DFT results

orthorhombic-I zirconia (Pbca, no. 61) was studied in r²SCAN+rVV10, where its largest acousto-optic figure of merit for longitudinal sound equals 0.44 10⁻¹⁵ s³/kg, its largest Brillouin figure n⁷p²/ρv equals 39.2 10⁻⁹ m² s/kg, its change of the mean refractive index with pressure equals -0.13 10⁻³ per GPa and its largest stress-optic coefficient equals 4.38 per TPa.

sodium sulfate (Fd-3m, no. 227) was studied in DFT (r2SCAN), where its largest acousto-optic figure of merit for longitudinal sound equals 0.38 10⁻¹⁵ s³/kg, its largest Brillouin figure n⁷p²/ρv equals 22.3 10⁻⁹ m² s/kg, its change of the mean refractive index with pressure equals 2.87 10⁻³ per GPa and its largest stress-optic coefficient equals 2.26 per TPa.

BeCu2GeTe4 (I-4, no. 82) was studied in r²SCAN+rVV10, where its largest acousto-optic figure of merit for longitudinal sound equals 154.09 10⁻¹⁵ s³/kg, its largest Brillouin figure n⁷p²/ρv equals 3613 10⁻⁹ m² s/kg, its change of the mean refractive index with pressure equals -38.21 10⁻³ per GPa and its largest stress-optic coefficient equals 36.2 per TPa.

Within r²SCAN+rVV10, Sc3YO6 (Ia-3, no. 206) is found to have a largest acousto-optic figure of merit for longitudinal sound of 0.41 10⁻¹⁵ s³/kg, a largest Brillouin figure n⁷p²/ρv of 25.3 10⁻⁹ m² s/kg, a change of the mean refractive index with pressure of 0.29 10⁻³ per GPa and a largest stress-optic coefficient of 5.67 per TPa.